DFT results

Compound & Space group & Method & Result \\
\hline
Ca$_{2}$Co$_{2}$Cl & P6$_{3}$/mmc, hexagonal & r²SCAN & cell volume (10 atoms) 211.4 Å³ \\
hcp Mg & P6$_{3}$/mmc, hexagonal & r²SCAN+rVV10 & volume of the unit cell (2 atoms) 44.94 Å³ \\
LaRu$_{2}$P$_{2}$ & I4/mmm, tetragonal & r²SCAN & unit cell volume 177.6 Å³; number of formula units Z 2 \\
SiTeI & C2/m, monoclinic & r²SCAN+rVV10 & unit cell volume 423.9 Å³; number of formula units Z 4; volume per atom 35.32 Å³ \\